β1-Cu3Al (Fm-3m) was studied in LDA, where its unit-cell volume (Z = 4) equals 185.7 Å³ and its volume per atom equals 11.61 Å³. BaTaNbO6 (Cm) was studied in PBEsol, where its unit-cell volume (18 atoms) equals 278.6 Å³. LuIn3 (Pm-3m, cubic) was studied in PET-OMat-S (machine-learned potential), where its unit-cell volume (4 atoms) equals 98.99 Å³ and its volume per atom equals 24.75 Å³. ZnTiWO6 (R3, rhombohedral) was studied in r²SCAN, where its unit-cell volume (hexagonal axes, 27 atoms) equals 309.4 Å³. Sr3AlO4F (I4/mcm, tetragonal) was studied in r²SCAN, where its unit-cell volume equals 509.0 Å³, its number of atoms in the cell equals 36 and its volume per atom equals 14.14 Å³. Cs2Ba2O3 (P21/c, monoclinic) was studied in r²SCAN+rVV10, where its unit-cell volume (14 atoms) equals 378.6 Å³. Within r²SCAN, MnGaSi (I4mm) is found to have a unit-cell volume of 72.54 Å³ and a number of atoms in the cell of 6. Within r²SCAN, MgGa3ZrN5 (R3m, rhombohedral) is found to have a unit-cell volume (hexagonal axes, 30 atoms) of 345.6 Å³. MnCoSi (P-62m, hexagonal) was studied in r²SCAN, where its unit-cell volume (9 atoms) equals 108.0 Å³. Within PBEsol, Mn2Ir2Co2GaSi (P-4m2, tetragonal) is found to have a unit-cell volume of 98.59 Å³, a number of atoms in the cell of 8 and a volume per atom of 12.32 Å³. BiN2F5 (Immm) was studied in rev-vdW-DF2 (remark: doubtful: two programs disagree under rev-vdW-DF2), where its unit-cell volume equals 285.9 Å³ and its number of atoms in the cell equals 16. Within PBEsol, Ti2TaMo3 (P2/m, monoclinic) is found to have a unit-cell volume (Z = 1) of 94.50 Å³. Within r²SCAN+SOC, elemental sodium (Im-3m, cubic) is found to have a unit-cell volume of 75.37 Å³, a number of atoms in the cell of 2 and a volume per atom of 37.69 Å³. Within HSE06, LuSbO4 (I41/a, tetragonal) is found to have a unit-cell volume of 291.1 Å³, a number of formula units Z of 4 and a volume per atom of 12.13 Å³. Within SOGGA, CaMgZn2Al (I-4m2) is found to have a unit-cell volume of 201.5 Å³ and a number of atoms in the cell of 10. Within r²SCAN+D4, Li6NCl3 (Fm-3m, cubic) is found to have a unit-cell volume (40 atoms) of 625.6 Å³ and a volume per atom of 15.64 Å³. Cu2ZnSnO4 (C2/m, monoclinic) was studied in HSE06, where its unit-cell volume equals 200.6 Å³ and its number of atoms in the cell equals 16. Within r²SCAN+rVV10, Mn2OF2 (P-3m1) is found to have a unit-cell volume (Z = 1) of 57.30 Å³. Within r²SCAN, Ta5Ga2Sn (I4/mcm, tetragonal) is found to have a unit-cell volume of 556.8 Å³ and a number of formula units Z of 4. Within HSE06, MgAg2SnTe3Se (Cm) is found to have a unit-cell volume of 513.1 Å³ and a number of atoms in the cell of 16. Within PBEsol, Au2PdSn4 (R-3m, rhombohedral) is found to have a unit-cell volume (hexagonal axes, Z = 3) of 474.4 Å³. Pb2FeWO6 (Fm-3m) was studied in PET-OMat-S (machine-learned potential), where its unit-cell volume (40 atoms) equals 540.0 Å³. Within r²SCAN+rVV10, Rb2Te3 (Immm, orthorhombic) is found to have a unit-cell volume of 390.5 Å³ and a number of formula units Z of 2. CaLaIn2 (Fm-3m, cubic) was studied in r²SCAN, where its unit-cell volume equals 476.3 Å³ and its number of formula units Z equals 4. Within PBEsol, LuCo (R-3m) is found to have a unit-cell volume (hexagonal axes, Z = 3) of 105.9 Å³ and a volume per atom of 17.65 Å³. Within revTPSS, B20 nickel monosilicide is found to have a unit-cell volume of 88.56 Å³ and a number of atoms in the cell of 8. Within r²SCAN, Hf4NbGe4 (Pnma, orthorhombic) is found to have a unit-cell volume of 652.0 Å³ and a number of atoms in the cell of 36. ReBeB (Pnma) was studied in PBE, where its unit-cell volume (12 atoms) equals 110.4 Å³. RbCaBr3 (Pnma) was studied in r²SCAN+rVV10, where its unit-cell volume equals 682.8 Å³, its number of atoms in the cell equals 20 and its volume per atom equals 34.14 Å³. Within r²SCAN, Zr3TiN5 (C2/m) is found to have a unit-cell volume (144 atoms) of 1676 Å³. Within r²SCAN, Hg2In3GaSe8 (C2) is found to have a unit-cell volume of 806.0 Å³ and a number of atoms in the cell of 28. TbRhAl2 (Cmcm, orthorhombic) was studied in r²SCAN, where its unit-cell volume equals 300.6 Å³ and its number of formula units Z equals 4.